Simulation summary

| compound | symmetry | method | remark | net magnetic moment [μB per formula unit] |
|---|---|---|---|---|
| CuFeRu2O6 | Ibca | r2SCAN+U | - | 1.0 |
| Ba3Hf2TaNbO12 | Cm | HSE06 | - | 0.00 |
| Ni3In2S2 | R-3m | r2SCAN | - | 0.00 |
| Zr3Cu5ZnIn | R3m | r2SCAN | - | 0.00 |
| vanadium monoselenide | P63/mmc | PBEsol | not the ground state | 2.03 |
| LuPd2Al | Fm-3m | r2SCAN | - | 0.00 |
| Sr2FeZn3As4 | P3m1 | r2SCAN | - | 0.00 |
| Sc2NiAlO6 | R3 | LDA+U | another spin order may be lower | 3.0 |
| CoPd3Zr2Si4 | C222 | MS-B86bl | another spin order may be lower | 1.29 |
| CoCd2Ga2 | I41/amd | PBE | - | 0.00 |
| Li2MgSiSe4 | Pmn21 | r2SCAN | - | 0.00 |
| HfV2S2Se4 | P3m1 | SCAN+rVV10 | another spin order may be lower | 2.07 |
| pyrite-type platinum diantimonide | Pa-3 | r2SCAN | - | 0.00 |
| Rb2Na2BaP2 | R-3m | r2SCAN+rVV10 | - | 0.00 |
| VGeO4 | I-4 | optB86b-vdW | - | 1.00 |
| Ba2CuAuO4 | P4/mmm | PBEsol | doubtful | 0.48 |
| Tl2FeF5 | P4/mmm | HSE06 | - | 0.00 |
| Nb6IrSi | Pm-3 | r2SCAN | - | 0.00 |
| ZrV2CrC4 | R3m | r2SCAN | another spin order may be lower | 2.06 |
| O3-NaTiO2 | R-3m | r2SCAN | the magnetic order is undecided | 0.00 |
| LiNi2FeO4 | P4/mmm | r2SCAN+U | - | 0.00 |
| Hf2FeIn | P4/mmm | HSE12 | - | 0.85 |
| LuRh3B2 | P6/mmm | r2SCAN | - | 0.00 |
| PdNi2 | P-3m1 | vdW-DF2 | - | 1.46 |